Simulation summary

With phonons at Γ and the response to a field (r²SCAN), we obtain for wurtsalt ZrZnN2 an ε_static as supplied to AMSET of 36.6 and an effective polar phonon frequency in energy units of 77 meV. With phonons at Γ and the response to a field (r²SCAN+rVV10), we obtain for BaSiAs2 (I-42d) (temperature: 600, bands: hse06, carriers: holes, doping: 19) an ε_static as supplied to AMSET of 15.8 and an effective polar phonon frequency in energy units of 20 meV. With phonons at Γ and the response to a field (r²SCAN), we obtain for half-Heusler SnPtTh an ε_static as supplied to AMSET of 24.4 and an effective polar phonon frequency in energy units of 15 meV.